DFT results

[Boltzmann equation in r2SCAN] LiBO2 in I-42d, temperature: 300: κl,avg at room temperature (r²SCAN) = 35.2 W/m-K, smallest eigenvalue of the κL tensor at room temperature (r2SCAN-BTE) = 33.94 W/m-K, average phonon linewidth-to-frequency ratio at room temperature from the Boltzmann transport equation with r2SCAN = 0.80 %, ratio of coherence conductivity κc to total lattice thermal conductivity κL at room temperature (BTE with the r2SCAN functional) = 1.00 %
[Boltzmann equation in r2SCAN] ZrAuIn in F-43m, temperature: 300: κl,avg at room temperature (r²SCAN) = 12.73 W/m-K, smallest eigenvalue of the κL tensor at room temperature (r2SCAN-BTE) = 12.73 W/m-K, max-to-min anisotropy ratio of the phonon thermal conductivity at room temperature from r²SCAN BTE calculations = 1.00, average phonon linewidth-to-frequency ratio at room temperature from the Boltzmann transport equation with r2SCAN = 0.50 %, ratio of coherence conductivity κc to total lattice thermal conductivity κL at room temperature (BTE with the r2SCAN functional) = 0.00 %